Simulation summary

| Crystal | Space group | Case | Theory | ΔE_ads(H2O) at the HSE06-D4 level [eV] |
|---|---|---|---|---|
| Ca2Nb2O7 (calcium pyroniobate) | P2_1/c | (010) face | the study of adsorption in HSE06+D4 (starting from r2SCAN's structures) | -1.09 |